GGA-PBEsol run on ordered In0.25Ga0.25Al0.5N in I-42m finished: unit cell volume = 188.7 Å³, number of atoms in the cell = 16
r2SCAN+U run on Sr2Mn2O5 in Ima2 finished: unit cell volume = 481.3 Å³, number of atoms in the cell = 36, volume per atom = 13.37 Å³